[DFT-LDA] CaAg (Cmcm): unit cell volume = 197.4 Å³, number of formula units Z = 4
[DFT (PBE)] rhombohedral GaAlSb2 (R3m, rhombohedral): unit cell volume (hexagonal axes) = 361.9 Å³, number of formula units Z = 3
[revTPSS] cubic Laves phase YIr2: conventional cell volume (24 atoms) = 422.2 Å³, volume per atom = 17.59 Å³
[r2SCAN meta-GGA] tetragonal AgGa5S8 (P-42m, tetragonal): volume of the conventional unit cell (14 atoms) = 305.5 Å³
[r2SCAN meta-GGA] HfSnS4 (Imma): cell volume V = 563.2 Å³, number of atoms in the cell = 24, volume per atom = 23.47 Å³
[r2SCAN meta-GGA] tetragonal ScTiPtGa (P4mm, tetragonal): unit cell volume = 66.51 Å³, number of atoms in the cell = 4
[PET-OMat-S (machine-learned potential)] Co2PtPd5 (P4/mmm): cell volume (8 atoms) = 115.4 Å³, volume per atom = 14.42 Å³
[r2SCAN meta-GGA] TiO2 (P3121): volume of the conventional unit cell = 161.8 Å³, number of formula units Z = 3